First-principles data

Task: estimate the strained cells' stresses (r2SCAN+rVV10) result for In2Te2S (space group R3m) (temperature: 600, bands: hse06, carriers: holes, doping: 19).
Answer: longitudinal modulus CL as entered in AMSET 43 GPa

Task: estimate the strained cells' stresses (r2SCAN+rVV10) result for AgGaTeSe (space group I212121).
Answer: longitudinal modulus CL as entered in AMSET 73 GPa

Q: What does strained cells' stresses (r2SCAN+rVV10) give for orthorhombic GeS (space group Pnma) (temperature: 300, carriers: holes, doping: 19)?
A: The longitudinal modulus CL as entered in AMSET is 62 GPa.

Q: What does strained cells' stresses (r2SCAN) give for Hf2ZrN4 (space group C2/m) (temperature: 600, bands: hse06, carriers: electrons, doping: 19)?
A: The longitudinal modulus CL as entered in AMSET is 367 GPa.

Task: estimate the strained cells' stresses (r2SCAN+rVV10) result for CdGe2O5 (space group P-1).
Answer: longitudinal modulus CL as entered in AMSET 240 GPa

Task: estimate the strained cells' stresses (r2SCAN) result for LiCuAs2 (space group Pna21) (temperature: 900, bands: hse06, carriers: electrons, doping: 19).
Answer: longitudinal modulus CL as entered in AMSET 127 GPa

Q: What does strained cells' stresses (r2SCAN+rVV10) give for ordered Mg0.5Cd0.5Se (space group P-4m2)?
A: The longitudinal modulus CL as entered in AMSET is 73 GPa.

Task: estimate the strained cells' stresses (r2SCAN+rVV10) result for Sb2TeSe2 (space group R3m).
Answer: longitudinal modulus CL as entered in AMSET 62 GPa

Task: estimate the strained cells' stresses (r2SCAN) result for Bi2In4Se9 (space group P-3c1).
Answer: longitudinal modulus CL as entered in AMSET 88 GPa

Q: What does strained cells' stresses (r2SCAN+rVV10) give for CdZn3Sb8 (space group P21) (temperature: 600, bands: hse06, carriers: electrons, doping: 19)?
A: The longitudinal modulus CL as entered in AMSET is 74 GPa.